Computed values

Within PET-OMat-S (machine-learned potential), NiCo in P4/nmm is found to have a volume of the unit cell (4 atoms) of 43.19 Å³.